Ca1 H1 P1 Zn1 (space group R-3m) was studied in DFT-PBEsol, where its unit cell volume (hexagonal axes) equals 387.8 Å³ and its number of atoms in the cell equals 24.

Within PET-MAD-S 1.6 (machine-learned potential), wurtzite ZnTe (space group P63mc) is found to have a unit-cell volume (Z = 2) of 114.1 Å³.